crystal; symmetry; functional; result
Li2Mg2RuPdSn2; P-4m2; r2SCAN; "energy above hull 12 meV/atom; cohesive energy 3.36 eV/atom; states at Fermi level 0.44 per eV per atom; unenhanced Sommerfeld coefficient 8.32 mJ/(mol K²); density 6.37 g/cm³; formation energy with spin-orbit coupling -0.426 eV/atom"
rhombohedral Co8MgSc3; R3m; r2SCAN; "energy above hull 0.0 meV/atom; cohesive energy 4.52 eV/atom; states at Fermi level 1.07 per eV per atom; unenhanced Sommerfeld coefficient 30.1 mJ/(mol K²); density 6.42 g/cm³"
tetragonal Al4Co5Mg; P4/mmm; r2SCAN; "energy above hull 65 meV/atom; cohesive energy 4.34 eV/atom; states at Fermi level 0.23 per eV per atom; unenhanced Sommerfeld coefficient 5.4 mJ/(mol K²); density 6.05 g/cm³"
orthorhombic AuPdCa; Imma; r2SCAN; "energy above hull 2 meV/atom; cohesive energy 3.95 eV/atom; states at Fermi level 0.29 per eV per atom; unenhanced Sommerfeld coefficient 2.07 mJ/(mol K²); density 9.56 g/cm³; formation energy with spin-orbit coupling -0.763 eV/atom"
hexagonal Ni3MgSi2; P6_3/mmc; r2SCAN; "energy above hull 24 meV/atom; cohesive energy 4.64 eV/atom; states at Fermi level 0.40 per eV per atom; unenhanced Sommerfeld coefficient 5.70 mJ/(mol K²); density 5.80 g/cm³"
tetragonal Ru3Pr2Ge5; P4/mnc; r2SCAN; "energy above hull 0.0 meV/atom; states at Fermi level 0.31 per eV per atom; unenhanced Sommerfeld coefficient 7.3 mJ/(mol K²); density 8.67 g/cm³"
monoclinic Ga2In4La3; C2/m; r2SCAN; "energy above hull 36 meV/atom; cohesive energy 3.69 eV/atom; states at Fermi level 0.52 per eV per atom; unenhanced Sommerfeld coefficient 10.89 mJ/(mol K²); density 6.72 g/cm³"
tetragonal VNb3Ta4; P4/mmm; r2SCAN; "energy above hull 36 meV/atom; cohesive energy 6.97 eV/atom; states at Fermi level 1.19 per eV per atom; unenhanced Sommerfeld coefficient 22.48 mJ/(mol K²); density 12.44 g/cm³; formation energy with spin-orbit coupling 0.003 eV/atom"
Sc6O5; C2/m; r2SCAN; "energy above hull 72 meV/atom; cohesive energy 6.34 eV/atom; states at Fermi level 0.47 per eV per atom; unenhanced Sommerfeld coefficient 12.3 mJ/(mol K²); density 4.37 g/cm³"
cubic Ir2Mg11; I-43m; r2SCAN; "energy above hull 5 meV/atom; cohesive energy 2.79 eV/atom; states at Fermi level 0.41 per eV per atom; unenhanced Sommerfeld coefficient 12.6 mJ/(mol K²); density 4.37 g/cm³; formation energy with spin-orbit coupling -0.234 eV/atom"
CaEu2SbO6; P21/c; r2SCAN; "energy above hull 0.0 meV/atom; cohesive energy 5.43 eV/atom; states at Fermi level 1.04 per eV per atom; unenhanced Sommerfeld coefficient 24.6 mJ/(mol K²); density 6.82 g/cm³; formation energy with spin-orbit coupling -2.828 eV/atom"
orthorhombic Sn2RhLa5; Pbam; r2SCAN; "energy above hull 0.0 meV/atom; cohesive energy 4.76 eV/atom; states at Fermi level 0.87 per eV per atom; unenhanced Sommerfeld coefficient 16.40 mJ/(mol K²); density 6.68 g/cm³; formation energy with spin-orbit coupling -0.814 eV/atom"
orthorhombic SnGa2ZnBa; Imm2; r2SCAN; "energy above hull 37 meV/atom; cohesive energy 2.94 eV/atom; states at Fermi level 0.25 per eV per atom; unenhanced Sommerfeld coefficient 2.95 mJ/(mol K²); density 6.36 g/cm³; formation energy with spin-orbit coupling -0.451 eV/atom"
monoclinic NbScSi2; P2/c; r2SCAN; "energy above hull 68 meV/atom; cohesive energy 5.69 eV/atom; states at Fermi level 0.38 per eV per atom; unenhanced Sommerfeld coefficient 3.60 mJ/(mol K²); density 4.93 g/cm³"
ZrVSn; I4/mmm; r2SCAN; "energy above hull 53 meV/atom; cohesive energy 4.94 eV/atom; states at Fermi level 0.36 per eV per atom; unenhanced Sommerfeld coefficient 2.55 mJ/(mol K²); density 7.14 g/cm³; formation energy with spin-orbit coupling -0.399 eV/atom"
Y2Pt4CuAl3; P-4m2; r2SCAN; "energy above hull 53 meV/atom; cohesive energy 5.64 eV/atom; states at Fermi level 0.42 per eV per atom; unenhanced Sommerfeld coefficient 9.9 mJ/(mol K²); density 10.22 g/cm³; formation energy with spin-orbit coupling -1.064 eV/atom"